Ba1 Hf1 O6 Sr1 Zr1 (space group P2$_{1}$), n-type conduction
functional: HSE06 + SOC
thermopower S with 1e+18 carriers/cm³ at 600 K: -604 μV K⁻¹
thermopower S with 1e+19 carriers/cm³ at 600 K: -408 μV K⁻¹
thermopower S with 1e+20 carriers/cm³ at 600 K: -228 μV K⁻¹
thermopower S with 1e+21 carriers/cm³ at 600 K: -95 μV K⁻¹

Dy2B4C (space group Immm)
functional: r²SCAN
rigidity modulus: 134 GPa
Young's modulus (Y): 319 GPa
Poisson coefficient: 0.19
density: 7.79 g/cm³
bulk modulus B: 169 GPa
universal elastic anisotropy (A$_{U}$): 0.52

Cl8 Ga2 Li1 Tl1 (space group R-3)
functional: r²SCAN+rVV10
avg. Bader charge (Li): 0.92 e
avg. Bader charge (Tl): 0.82 e
avg. Bader charge (Ga): 1.65 e
avg. Bader charge (Cl): -0.63 e

Pt2 S8 Se2 Sn3 (space group P3m1), -0.5% uniaxial deformation along [11-20]
functional: r²SCAN+D3(BJ)
average strain perpendicular to the loading direction: 0.166 %

Cs2TaOBr4Cl (space group I4mm)
functional: PBEsol
Γ-point frequency of the computational cell's topmost phonon branch: 909.6 1/cm
mixing enthalpy with respect to I4mm Cs$_{2}$TaOCl$_{5}$ and I4mm Cs$_{2}$TaOBr$_{5}$: 6.954 meV per atom

amorphous In50Ga35Zn9Al6 oxide
functional: r²SCAN+rVV10
remark: a learned potential made the glass
clamped-ion relative permittivity: 4.02
static dielectric constant (electronic + ionic): 14.7

Al2 Ir3 Mn1 (space group P-3m1), P = 15 GPa
functional: r²SCAN
mean atomic volume: 13.0 Å^3/atom

Sc1 Te5 Y4 (space group I4/mmm)
functional: r²SCAN+rVV10
minimum Sc–Te interatomic distance: 2.85 Å
minimum Y–Te interatomic distance: 3.02 Å

Dy2O3 (space group Ia-3), interstitial Zn, in the growth that favours it most
functional: r²SCAN with HSE06 band edges
formation energy ΔE$_{f}$ with the Fermi level at the center of the bandgap: 1.79 eV

Cs3 F6 Ru1 (space group C2/m)
functional: r²SCAN
formation energy per atom: -2.61 eV/atom

La1 O12 Sr3 V4 (space group I4/m)
functional: r²SCAN+U
O 2p orbital occupancy per atom: 5.0
centre of gravity of the occupied O 2p states with respect to the Fermi energy: -4.53 eV

Hf1 Ti1 Zn2 (space group P4/mmm)
functional: r²SCAN
rigidity modulus: 57.8 GPa
Young's modulus (Y): 150 GPa
Poisson coefficient: 0.30
density: 9.03 g/cm³
bulk modulus B: 125 GPa
universal elastic anisotropy (A$_{U}$): 2.4

Ir2S3 (space group Pbcn), Br on S's site, site 8d at 0.15 0.11 0.39, in the growth that favours it most
functional: r²SCAN with HSE06 band edges
remark: further charges may be stable
E$_{form}$ at the VBM (q = +1): 1.48 eV
E$_{form}$ at the VBM (q = 0): 3.15 eV

Be6SiO8 (space group Pnma)
functional: Boltzmann equation in r²SCAN
ratio of coherence conductivity κ$_{c}$ to total lattice thermal conductivity κ$_{L}$ at 300 K (BTE with the r2SCAN functional): 1.09 %
κ$_{L}$,max/κ$_{L}$,min at 300 K (r2SCAN, BTE): 1.89
κ$_{lat}$ along the lowest-conductivity axis (T = 300 K, r²SCAN): 56.5 W/m·K
average phonon linewidth-to-frequency ratio at 300 K from the Boltzmann transport equation with r2SCAN: 0.25 %
average lattice thermal conductivity at 300 K from the Boltzmann transport equation with r2SCAN: 80.92 W/m·K

In2 Mg6 Sr1 (space group P4/mmm)
functional: PET-OMat-S (machine-learned potential)
mean atomic volume: 26.2 Å^3/atom

Hg2 S1 Te1 (space group R3m)
functional: r²SCAN+rVV10
real part of the relative permittivity at 633 nm: 12
dielectric loss factor ε″ at 633 nm wavelength: 8.0

HfS2 (space group R-3m)
functional: HSE06 + SOC
equilibrium electron-hole pair density of the undoped crystal at 900 K: 3.6e+15 per cm³

C15 LaRh$_{2}$ (space group Fd-3m)
functional: BLYP
formation energy per atom: -0.74 eV/atom

In3 S4 (space group P-1)
functional: r²SCAN
lattice parameter a: 3.835 Å
lattice constant b: 6.549 Å
unit-cell parameter c: 7.272 Å

Mg3 Nb2 O8 (space group Cmce), Cl-on-O substitution, 8f (0, 0.0, 0.24), growth conditions giving the lowest defect formation energy
functional: r²SCAN with HSE06 band edges
remark: further charges may be stable
E$_{form}$ at the VBM (q = +1): -3.19 eV
E$_{form}$ at the VBM (q = 0): 1.56 eV

Al1 B2 (space group P6/mmm), -1% uniaxial deformation along [1-100]
functional: HSE06
electronic density of states near the Fermi level (within about 0.2 eV): 0.107 states/eV per atom
ΔE vs. the undeformed cell: 1.523 meV per atom
applied uniaxial stress (σ > 0 for tension): -5.645 GPa

Bi1 La1 O2 Te1 (space group I4mm), T = 300 K
functional: r²SCAN
v$_{median}$ of heat carriers along the axis of largest κ: 1.4 km/s
κ-weighted median phonon lifetime for transport along the most conductive direction: 2.3 ps

N4 Sc1 Ti4 (space group I4/m)
functional: r²SCAN
rigidity modulus: 153 GPa
Young's modulus (Y): 375 GPa

As1 Ga1 In2 P2 (space group P3m1)
functional: PET-OMAD-S (machine-learned potential)
orientation-averaged phonon thermal conductivity at 300 K: 17.50 W/m·K
lattice thermal conductivity perpendicular to the c axis at 300 K: 18.39 W/m·K
κ$_{L}$,c(300 K): 15.73 W/m·K
average lattice thermal conductivity of the isotopically pure crystal at 300 K: 17.61 W/m·K

Al2 Fe5 Si1 (space group I4/mmm)
functional: HSE06
calculated electronic band gap: 0.00 eV

Co1 Ru1 Y1 (space group Imma)
functional: r²SCAN
Ru-site V$_{zz}$: -2.65 ×10²¹ V/m²
EFG asymmetry parameter η at the Ru site: 0.13
magnitude of the Ru quadrupole coupling constant: 29.4 MHz
highest NQR transition frequency for Ru: 8.80 MHz

SnH$_{5}$C$_{2}$PO$_{3}$ (space group Cc)
functional: r²SCAN
n$_{b}$: 1.690
refractive index for light polarized at θ = 54° from z and φ = 180° from x: 1.727
refractive index for light polarized at θ = 36° from z and φ = 0° from x: 1.746

F5 Rb2 Sc1 (space group C2/m)
functional: r²SCAN
rigidity modulus: 19.3 GPa
Young's modulus (Y): 48.8 GPa
Poisson coefficient: 0.26
density: 3.73 g/cm³
bulk modulus B: 33.6 GPa
universal elastic anisotropy (A$_{U}$): 0.14

Ni9 Pd1 V2 (space group P4/mmm)
functional: r²SCAN
remark: metallic, and in good metals electrons carry most of the heat
B/G ratio: 2.22
longitudinal wave speed c$_{L}$: 6.25 km/s
shear wave velocity: 3.32 km/s
average elastic wave velocity v$_{m}$: 3.71 km/s
Θ$_{D}$: 495 K
minimum lattice thermal conductivity: 1.4 W/m·K

Ge1 S3 Tl2 (space group P-1), free holes
functional: HSE06 + SOC
thermopower S with 1e+18 carriers/cm³ at 600 K: 652 μV K⁻¹
thermopower S with 1e+19 carriers/cm³ at 600 K: 454 μV K⁻¹
thermopower S with 1e+20 carriers/cm³ at 600 K: 262 μV K⁻¹
thermopower S with 1e+21 carriers/cm³ at 600 K: 96 μV K⁻¹

monolayer MoSe2 on NbSe2
functional: r²SCAN+rVV10 with HSE06 band edges
remark: this method failed a lab check: a barrier's change between two contacts, against spectra
φ$_{Bn}$: 1.64 eV
φ$_{Bp}$: 0.160 eV

Al1 Mn1 Sn1 (space group P4$_{2}$/mmc), cell parameters taken from MnGaAl
functional: HSE12s
remark: doubtful
frequency of the lowest Γ-point optical mode (negative values denote imaginary frequencies): -71.51 1/cm